Simulation summary

Crystal	Symmetry	Method	Result
LaHfTaIr₂	I4̄m2	DFT (r2SCAN)	energy above the hull (EAH) 9 meV atom⁻¹; cohesive energy per atom 7.30 eV per atom; density of states at the Fermi level 0.56 per eV per atom; Sommerfeld parameter γ from the bare DOS at EF 6.65 mJ/(mol K²); theoretical density 13.48 g cm⁻³; ΔHf (incl. SOC) -0.813 eV per atom
HfFeAl	Imma	DFT (r2SCAN)	energy above the hull (EAH) 9 meV atom⁻¹; cohesive energy per atom 5.26 eV per atom; density of states at the Fermi level 0.53 per eV per atom; Sommerfeld parameter γ from the bare DOS at EF 3.72 mJ/(mol K²); theoretical density 9.24 g cm⁻³; ΔHf (incl. SOC) -0.395 eV per atom
ScPtCu₂	I4/mmm	DFT (r2SCAN)	energy above the hull (EAH) 40 meV atom⁻¹; cohesive energy per atom 4.99 eV per atom; density of states at the Fermi level 0.40 per eV per atom; Sommerfeld parameter γ from the bare DOS at EF 3.76 mJ/(mol K²); theoretical density 10.57 g cm⁻³; ΔHf (incl. SOC) -0.607 eV per atom
LiHo₄Ge₄	Pnma	DFT (r2SCAN)	energy above the hull (EAH) 0.0 meV atom⁻¹; density of states at the Fermi level 0.37 per eV per atom; Sommerfeld parameter γ from the bare DOS at EF 7.92 mJ/(mol K²); theoretical density 8.03 g cm⁻³
CoNi₃As₂	Ibam	DFT (r2SCAN)	energy above the hull (EAH) 71 meV atom⁻¹; cohesive energy per atom 4.25 eV per atom; density of states at the Fermi level 0.54 per eV per atom; Sommerfeld parameter γ from the bare DOS at EF 7.68 mJ/(mol K²); theoretical density 8.69 g cm⁻³
Zr₂Pt₉Zn	P4/mmm	DFT (r2SCAN)	energy above the hull (EAH) 0.0 meV atom⁻¹; cohesive energy per atom 6.23 eV per atom; density of states at the Fermi level 0.55 per eV per atom; Sommerfeld parameter γ from the bare DOS at EF 15.6 mJ/(mol K²); theoretical density 17.59 g cm⁻³; ΔHf (incl. SOC) -0.863 eV per atom
Sr2Pd3PtSb4	P-4m2	DFT (r2SCAN)	energy above the hull (EAH) 12 meV atom⁻¹; cohesive energy per atom 4.00 eV per atom; density of states at the Fermi level 0.41 per eV per atom; Sommerfeld parameter γ from the bare DOS at EF 9.6 mJ/(mol K²); theoretical density 8.33 g cm⁻³; ΔHf (incl. SOC) -0.814 eV per atom
Ce₅Cm₃N₈	R3̄m	DFT (r2SCAN)	energy above the hull (EAH) 5 meV atom⁻¹; cohesive energy per atom 5.99 eV per atom; density of states at the Fermi level 0.74 per eV per atom; Sommerfeld parameter γ from the bare DOS at EF 2.10 ×10⁻⁴ k_B/K per atom; theoretical density 9.93 g cm⁻³; total magnetic moment 0.00 μB per formula unit
CaCu₂AlSi	Imm2	DFT (r2SCAN)	energy above the hull (EAH) 69 meV atom⁻¹; cohesive energy per atom 3.97 eV per atom; density of states at the Fermi level 0.37 per eV per atom; Sommerfeld parameter γ from the bare DOS at EF 4.40 mJ/(mol K²); theoretical density 4.36 g cm⁻³
HfRh₂	Cmmm	DFT (r2SCAN)	energy above the hull (EAH) 6 meV atom⁻¹; cohesive energy per atom 6.63 eV per atom; density of states at the Fermi level 0.58 per eV per atom; Sommerfeld parameter γ from the bare DOS at EF 4.08 mJ/(mol K²); theoretical density 13.54 g cm⁻³; ΔHf (incl. SOC) -0.885 eV per atom
UNb₂O₇	Cmcm	r²SCAN+U	energy above the hull (EAH) 0.0 meV atom⁻¹; density of states at the Fermi level 0.02 per eV per atom; Sommerfeld parameter γ from the bare DOS at EF 0.5 mJ/(mol K²); theoretical density 6.82 g cm⁻³; density of states at the Fermi level with spin-orbit coupling 0.04 per eV per atom
Co3AuAl4	P4/mmm	DFT (r2SCAN)	energy above the hull (EAH) 49 meV atom⁻¹; cohesive energy per atom 4.45 eV per atom; density of states at the Fermi level 0.23 per eV per atom; Sommerfeld parameter γ from the bare DOS at EF 4.32 mJ/(mol K²); theoretical density 7.90 g cm⁻³; ΔHf (incl. SOC) -0.468 eV per atom
HfTi3As2P2	P3m1	DFT (r2SCAN)	energy above the hull (EAH) 5 meV atom⁻¹; cohesive energy per atom 5.38 eV per atom; density of states at the Fermi level 0.35 per eV per atom; Sommerfeld parameter γ from the bare DOS at EF 6.56 mJ/(mol K²); theoretical density 6.57 g cm⁻³; ΔHf (incl. SOC) -1.261 eV per atom
Cs2AgF5	P4/mmm	DFT (r2SCAN)	energy above the hull (EAH) 14 meV atom⁻¹; cohesive energy per atom 3.25 eV per atom; density of states at the Fermi level 0.60 per eV per atom; Sommerfeld parameter γ from the bare DOS at EF 11.28 mJ/(mol K²); theoretical density 4.34 g cm⁻³
Hf₆Co₂N	P2₁/c	DFT (r2SCAN)	energy above the hull (EAH) 64 meV atom⁻¹; cohesive energy per atom 6.41 eV per atom; density of states at the Fermi level 0.79 per eV per atom; Sommerfeld parameter γ from the bare DOS at EF 16.74 mJ/(mol K²); theoretical density 12.81 g cm⁻³; ΔHf (incl. SOC) -0.598 eV per atom
LaPd₄Pt₂	I4/mmm	DFT (r2SCAN)	energy above the hull (EAH) 28 meV atom⁻¹; cohesive energy per atom 5.11 eV per atom; density of states at the Fermi level 0.67 per eV per atom; Sommerfeld parameter γ from the bare DOS at EF 11.06 mJ/(mol K²); theoretical density 12.94 g cm⁻³; ΔHf (incl. SOC) -0.582 eV per atom
Tl4MgU3Te8	R-3m	r²SCAN+rVV10	energy above the hull (EAH) 1 meV atom⁻¹; cohesive energy per atom 3.89 eV per atom; density of states at the Fermi level 0.20 per eV per atom; Sommerfeld parameter γ from the bare DOS at EF 7.5 mJ/(mol K²); theoretical density 7.75 g cm⁻³; ΔHf (incl. SOC) -0.762 eV per atom
Co₉Se₈	Fm3̄m	DFT (r2SCAN)	energy above the hull (EAH) 88 meV atom⁻¹; cohesive energy per atom 3.89 eV per atom; density of states at the Fermi level 0.53 per eV per atom; Sommerfeld parameter γ from the bare DOS at EF 21.2 mJ/(mol K²); theoretical density 6.82 g cm⁻³
Ba₃Sn₅	Fdd2	DFT (r2SCAN)	energy above the hull (EAH) 56 meV atom⁻¹; cohesive energy per atom 3.48 eV per atom; density of states at the Fermi level 0.31 per eV per atom; Sommerfeld parameter γ from the bare DOS at EF 5.84 mJ/(mol K²); theoretical density 5.50 g cm⁻³; ΔHf (incl. SOC) -0.682 eV per atom
TiPdSb	Pnma	DFT (r2SCAN)	energy above the hull (EAH) 74 meV atom⁻¹; cohesive energy per atom 4.35 eV per atom; density of states at the Fermi level 0.39 per eV per atom; Sommerfeld parameter γ from the bare DOS at EF 2.76 mJ/(mol K²); theoretical density 8.32 g cm⁻³; ΔHf (incl. SOC) -0.566 eV per atom
Mg₃Rh₂Ga₇	C2/c	DFT (r2SCAN)	energy above the hull (EAH) 0.0 meV atom⁻¹; cohesive energy per atom 3.42 eV per atom; density of states at the Fermi level 0.30 per eV per atom; Sommerfeld parameter γ from the bare DOS at EF 8.4 mJ/(mol K²); theoretical density 6.14 g cm⁻³
Sc4As3Te	Cmmm	DFT (r2SCAN)	energy above the hull (EAH) 36 meV atom⁻¹; cohesive energy per atom 4.92 eV per atom; density of states at the Fermi level 0.27 per eV per atom; Sommerfeld parameter γ from the bare DOS at EF 5.04 mJ/(mol K²); theoretical density 5.10 g cm⁻³; ΔHf (incl. SOC) -1.542 eV per atom
CaMgNi4	F-43m	DFT (r2SCAN)	energy above the hull (EAH) 7 meV atom⁻¹; cohesive energy per atom 3.87 eV per atom; density of states at the Fermi level 0.71 per eV per atom; Sommerfeld parameter γ from the bare DOS at EF 10.08 mJ/(mol K²); theoretical density 5.93 g cm⁻³
HfZr2TiO	P4/mmm	DFT (r2SCAN)	energy above the hull (EAH) 76 meV atom⁻¹; cohesive energy per atom 6.21 eV per atom; density of states at the Fermi level 0.94 per eV per atom; Sommerfeld parameter γ from the bare DOS at EF 11.10 mJ/(mol K²); theoretical density 8.12 g cm⁻³; ΔHf (incl. SOC) -1.162 eV per atom